## Tc2MoGe (Fm-3m)
r2SCAN meta-GGA results
total spin moment: 0.00 μB per formula unit